DFT results

Task: estimate the DFT (r2SCAN) result for MnPd₁₅Ti₄ (space group #123).
Answer: energy above the convex hull 0.0 meV atom⁻¹, atomisation energy per atom 4.79 eV/atom, D(EF) 0.22 per eV per atom, unenhanced Sommerfeld coefficient γ 10.6 mJ/(mol K²) and ρ_calc 10.34 g cm⁻³